Ac3MnGa2O9 (C2/m, monoclinic) | HSE | computed bandgap energy 2.11 eV
V4O5F7 (P1, triclinic) | r2SCAN+U | mean Bader effective charge Q_B of V 2.34 e | mean Bader effective charge Q_B of O -0.88 e | mean Bader effective charge Q_B of F -0.71 e
TiSiC2 (P-4m2, tetragonal) | PET-OMat-S (machine-learned potential) | lowest optical phonon frequency at Γ (imaginary shown as negative) 241.2 cm-1
Tl3Cu3Ta2S8 (C2), S vacancy, site 4c at 0.17 1.0 0.93 | HSE (remark: further charges may be stable) | E(2+/+) - E_VBM 0.51 eV | E_CBM - E(2+/+) 2.11 eV | E(+/0) - E_VBM 1.11 eV | E_CBM - E(+/0) 1.51 eV | E(0/-) - E_VBM 2.38 eV | E_CBM - E(0/-) 0.24 eV
Tb5Ag2Sb (Fmmm), (010) surface | r2SCAN+rVV10 | surface energy per unit area 1.17 J/m²
amorphous Ge6Se94 | r2SCAN+rVV10 (remark: a learned potential made the glass; this method failed its lab check; its conductivities tend to be low) | Allen-Feldman thermal conductivity at 300 K 0.126 W/(m K) | heat diffusivity at 300 K 0.101 mm²/s
BaBOF3 (P21/c, monoclinic) | r²SCAN | Fröhlich α (electrons) 4.16 | polaron binding energy for electrons 193 meV | e⁻ polaron eff. mass 1.5 m₀ | mean LO phonon frequency ω_LO 44 meV
La2O3(110) [Ia-3]/Si(110) [Fd-3m] heterojunction | r2SCAN+rVV10 with HSE06 band edges | valence band offset (La2O3 relative to Si) -3.20 eV | conduction band offset (La2O3 relative to Si) 0.60 eV; vs experiment: the interface of Si with La2O3: valence band offset = 3 eV (Si's edge is the higher, film, XPS), conduction band offset = 2.3 eV (La2O3's edge is the higher, film, XPS)